Calculated properties

* Pt8Zn2Ga [C2/m, #12]: r2SCAN states at Fermi level with spin-orbit coupling 0.69 per eV per atom
* Pd3PtB [Immm, #71]: r2SCAN states at Fermi level with spin-orbit coupling 0.32 per eV per atom
* BaLaPt2 [P4/mmm, #123]: r2SCAN states at Fermi level with spin-orbit coupling 0.47 per eV per atom
* MgAgBi [F-43m, #216]: r2SCAN+rVV10 states at Fermi level with spin-orbit coupling 0.16 per eV per atom
* ScPt2 [C2/m, #12]: r2SCAN states at Fermi level with spin-orbit coupling 0.46 per eV per atom, cohesive energy with spin-orbit coupling 5.91 eV/atom
* Mg3Pd4Sn2 [P-3m1, #164]: r2SCAN states at Fermi level with spin-orbit coupling 0.29 per eV per atom
* Ti12TaSn3 [Pmmm, #47]: r2SCAN states at Fermi level with spin-orbit coupling 0.99 per eV per atom
* Ba3In2SnBi6 [P-3m1, #164]: r2SCAN+rVV10 states at Fermi level with spin-orbit coupling 0.50 per eV per atom